According to r²SCAN with HSE06 band edges, a boron atom occupying a carbon lattice site in CaC2 in I4/mmm, no. 139 (under the most favorable growth conditions for the defect) has a formation energy with Fermi level at valence band top (charge +1) of -1.44 eV and a formation energy with Fermi level at valence band top (charge 0) of 1.10 eV.
At the DFT (r2SCAN) level, the fluorine interstitial complexed with an aluminum atom occupying a silicon lattice site in quartz (SiO2) in P3_221, no. 154 (remark: Al_Si–F_i(0) can rearrange into a lower defect; Al_Si–F_i can rearrange into a lower defect; F_i can rearrange into a lower defect) shows a binding energy (positive if they attract) (Al_Si(0) + F_i(0) → Al_Si–F_i(0)) of 0.95 eV.
According to r²SCAN+rVV10, R-3m Sr3P2O8(01-12) on F-43m InP(110) has a work of separation of 0.495 J/m², a shortest distance across of 2.31 Å and an interface dipole of -1.46 eV.
At the DFT (r2SCAN) level, TiZr3O in Pm-3m, no. 221 shows a mean Bader basin volume (Zr) of 20.2 Å³, a mean Bader basin volume (Ti) of 18.9 Å³ and a mean Bader basin volume (O) of 10.1 Å³.
According to r²SCAN, harmonic, Ni4SiB in Pm, no. 6 has a highest phonon at Γ without the LO shift by r2SCAN of 613 cm⁻¹, a most imaginary phonon (negative, or 0 if there is none) by r2SCAN of -12 cm⁻¹, a lowest optical phonon at Γ (negative if imaginary) by r2SCAN of 91 cm⁻¹, a top of the phonon spectrum by r2SCAN of 680 cm⁻¹ and a lowest phonon among the waves that double the cell (negative if imaginary) by r2SCAN of -12 cm⁻¹.
At the hybrid DFT (HSE06) level, MnAsO4·H2O in C2/c, no. 15 shows a theoretical least direct gap of 3.87 eV.
At the hybrid DFT (HSE06) level, V4NaO10 in P-1, no. 2 shows a theoretical least direct gap of 1.87 eV.
According to hybrid DFT (HSE06), PtNa6F12 in P-1, no. 2 has a theoretical least direct gap of 2.14 eV and a theoretical band gap with spin-orbit coupling of 1.81 eV.
At the DFT (r2SCAN) level, AlCr3V4 in P4/mmm, no. 123 shows a permittivity at 633 nm (ε1) of 16 and a permittivity at 633 nm (ε2) of 27.
At the hybrid DFT (HSE06) level, Na5PbO5 in C2/m shows a theoretical band gap of 0.00 eV.
At the hybrid DFT (HSE06) level, PuYCaO6 in P-31c, no. 163 shows a theoretical least direct gap of 3.21 eV.
According to r²SCAN+rVV10, Pt3I8 in P41212 has a formation energy of -0.18 eV/atom.